First-principles data

LiAg2SbI6 in P4/m was studied in PBE+D3(BJ), where its unit cell volume (10 atoms) equals 347.6 Å³.

NiFe$_{3}$Co$_{4}$ in P$\bar{4}$m2 was studied in MACE-MPA-0 (machine-learned potential), where its unit cell volume equals 91.14 Å³ and its number of atoms in the cell equals 8.

Within hybrid DFT (HSE06), ZnMgRbBO$_{3}$Br$_{2}$ in R3 is found to have a unit cell volume (hexagonal axes, Z = 3) of 650.9 Å³.

CuSi$_{2}$O$_{5}$ in P$\bar{1}$ was studied in r2SCAN+U+rVV10, where its unit cell volume equals 225.4 Å³ and its number of formula units Z equals 2.

Within DFT-PBEsol, rhombohedral BaTiO3 in R3m is found to have a unit cell volume (hexagonal axes, Z = 3) of 190.4 Å³.

Within rev-vdW-DF2, Zr$_{2}$SOH$_{2}$Br$_{2}$ in Pm is found to have a unit cell volume (Z = 1) of 136.8 Å³.

Within DFT-PBE, AlGaNSb in Pmm2 is found to have a unit cell volume of 75.79 Å³ and a number of atoms in the cell of 4.

Within r2SCAN+rVV10, C$_{18}$H$_{11}$BF$_{5}$NO in P$\bar{1}$ is found to have a unit cell volume of 723.7 Å³ and a number of formula units Z of 2.

Au$_{2}$Hg$_{3}$S$_{4}$ in Ccce was studied in r2SCAN+rVV10, where its unit cell volume (36 atoms) equals 902.9 Å³.

Within DFT (r2SCAN), WB$_{3}$ in P$\bar{3}$m1 is found to have a unit cell volume (Z = 2) of 69.84 Å³ and a volume per atom of 8.730 Å³.

Within r2SCAN+U, CrCoGeO$_{6}$ in P4$_{2}$nm is found to have a unit cell volume of 164.0 Å³ and a number of atoms in the cell of 18.

WSSe in P$\bar{6}$m2 was studied in GFN1-xTB (tight binding), where its unit cell volume equals 107.1 Å³, its number of formula units Z equals 2 and its volume per atom equals 17.85 Å³.

W4PdGaS8 in F-43m was studied in GFN1-xTB (tight binding), where its unit cell volume (Z = 4) equals 1069 Å³.

Within r2SCAN+D3(BJ)-ATM, MgBaOS in P6$_{3}$mc is found to have a unit cell volume (Z = 2) of 178.7 Å³.

Zn$_{4}$BeSe$_{5}$ in I$\bar{4}$ was studied in MACE-MPA-0 (machine-learned potential), where its unit cell volume (20 atoms) equals 447.5 Å³.

Sc$_{2}$PN in R$\bar{3}$m was studied in SCAN, where its unit cell volume (hexagonal axes, 12 atoms) equals 176.5 Å³ and its volume per atom equals 14.71 Å³.

Within rev-vdW-DF2, β-V$_{2}$O$_{5}$ in P2$_{1}$/m is found to have a unit cell volume (14 atoms) of 161.2 Å³.

layered perovskite Ti$_{3}$Eu$_{2}$Na$_{2}$O$_{10}$ was studied in DFT (r2SCAN), where its unit cell volume (Z = 2) equals 412.1 Å³.

GaIr in P6$_{3}$/mmc was studied in DFT-PBEsol, where its unit cell volume equals 62.11 Å³, its number of formula units Z equals 2 and its volume per atom equals 15.53 Å³.

Within DFT (r2SCAN), Ni$_{2}$BaB$_{2}$ in Cmcm is found to have a unit cell volume of 322.2 Å³ and a number of atoms in the cell of 20.

Fe6GaAl in P4/mmm was studied in AM05, where its unit cell volume (8 atoms) equals 93.10 Å³.

Within DFT (LDA), K$_{3}$As in P6$_{3}$/mmc is found to have a unit cell volume of 272.7 Å³, a number of formula units Z of 2 and a volume per atom of 34.09 Å³.

Within hybrid DFT (HSE06), Pt$_{7}$Mn in Fm$\bar{3}$m (remark: not the ground state) is found to have a unit cell volume (Z = 4) of 484.6 Å³.

UK$_{2}$O$_{4}$ in Cmmm was studied in DFT-PBEsol, where its unit cell volume equals 294.0 Å³ and its number of atoms in the cell equals 14.

BePd$_{2}$La in Cmcm was studied in DFT (r2SCAN), where its unit cell volume equals 290.9 Å³, its number of formula units Z equals 4 and its volume per atom equals 18.18 Å³.

NbSiC2 in P63mc was studied in PET-OMat-S (machine-learned potential), where its unit cell volume equals 99.94 Å³, its number of formula units Z equals 2 and its volume per atom equals 12.49 Å³.

Within DFT (LDA), rhombohedral CrBr$_{3}$ is found to have a unit cell volume (hexagonal axes, 24 atoms) of 576.1 Å³.

VAgO$_{3}$ in Fd$\bar{3}$m was studied in r2SCAN+D3(BJ), where its unit cell volume equals 949.7 Å³, its number of formula units Z equals 16 and its volume per atom equals 11.87 Å³.

Within mBEEF, Nb2MoAs6 in C222 is found to have a unit cell volume (18 atoms) of 295.1 Å³ and a volume per atom of 16.39 Å³.

Within r2SCAN+rVV10, GdSe2S in Cmcm is found to have a unit cell volume (Z = 4) of 355.5 Å³.

Within DFT (r2SCAN), LiAl(PO4)F in P-1 is found to have a unit cell volume (16 atoms) of 158.1 Å³.

Within rVV10, K2CdZnBi2 in P-6m2 is found to have a unit cell volume of 216.8 Å³, a number of formula units Z of 1 and a volume per atom of 36.14 Å³.